Calculated properties

We ran HSE06 with spin–orbit coupling on negative charge carriers (e⁻) in ScAlN2 (Pmc21, No. 26) and found that its Seebeck coefficient S at room temperature and doping concentration 1e+18 cm⁻³ is -530 uV/K, its Seebeck coefficient S at room temperature and doping concentration 1e+19 cm⁻³ is -342 uV/K, its Seebeck coefficient S at room temperature and doping concentration 1e+20 cm⁻³ is -181 uV/K and its Seebeck coefficient S at room temperature and doping concentration 1e+21 cm⁻³ is -61 uV/K.
We ran DFT-r2SCAN on a neutral vacant B site in CaPdBN (P4/nmm, No. 129) (B-rich) and found that its E_f is 2.86 eV.